DFT results

VTcBC (Cmcm, No. 63) by r2SCAN → unit-cell volume (Z = 4) 151.5 Å³, volume per atom 9.470 Å³
MoNiAl (Imma) by PBEsol → unit-cell volume 154.0 Å³, number of atoms in the cell 12
2H-WS2 by optB88-vdW → unit-cell volume (Z = 2) 109.9 Å³
CuZn3 (Pmm2) by r2SCAN → unit-cell volume (Z = 1) 52.64 Å³, volume per atom 13.16 Å³